triclinic NaAu(CN3S2)2·3H2O (P-1) by r²SCAN+rVV10 => elastic stiffness C44 10.2 GPa, elastic stiffness C55 3.8 GPa, elastic stiffness C66 4.6 GPa, elastic stiffness C14 1.8 GPa, elastic stiffness C15 1.0 GPa, elastic stiffness C16 -0.3 GPa
C2H8N4O6Zn (P-1) by r²SCAN+rVV10 => elastic stiffness C11 69.1 GPa, elastic stiffness C12 22.2 GPa, elastic stiffness C13 33.3 GPa, elastic stiffness C22 23.8 GPa, elastic stiffness C23 29.2 GPa, elastic stiffness C33 58.5 GPa